First-principles data

compound & symmetry & functional & remark & result \\
\hline
SnCu$_{2}$BaS$_{4}$ & #152 & r2SCAN & - & unit cell volume 555.6 Å³; number of formula units Z 3 \\
Cd$_{3}$ZnSe$_{4}$ & #215 & PBEsol & - & unit cell volume 212.6 Å³; number of formula units Z 1; volume per atom 26.57 Å³ \\
antifluorite Mg$_{2}$Ge & - & LDA & - & volume of the unit cell (Z = 4) 250.6 Å³ \\
Pd$_{8}$NbHf$_{3}$ & #71 & PET-MAD-S 1.6 (machine-learned potential) & - & unit-cell volume (24 atoms) 397.1 Å³ \\
RhMg$_{2}$ & #164 & r2SCAN & - & unit cell volume 97.84 Å³; number of formula units Z 2 \\
ZnMgCu$_{7}$Ca$_{3}$ & #166 & r2SCAN & - & unit-cell volume (hexagonal axes) 1217 Å³; number of atoms in the cell 72 \\
SnHfS$_{4}$ & #74 & LDA & - & cell volume 533.7 Å³; number of atoms in the cell 24 \\
ordered MgTe$_{0.5}$S$_{0.5}$ & #122 & HSEsol & - & conventional cell volume 435.4 Å³; number of atoms in the cell 16 \\
CaCm$_{2}$H$_{8}$ & #71 & r2SCAN & - & cell volume V (22 atoms) 225.3 Å³ \\
PtTiSi$_{2}$ & #47 & PET-MAD-S 1.6 (machine-learned potential) & doubtful & unit cell volume (Z = 1) 56.02 Å³ \\
rhombohedral perovskite NbKO$_{3}$ & - & PBEsol & - & cell volume V (hexagonal axes, 15 atoms) 192.6 Å³ \\
TlSe & F-43m & r2SCAN & - & volume of the unit cell (Z = 4) 293.5 Å³; volume per atom 36.69 Å³ \\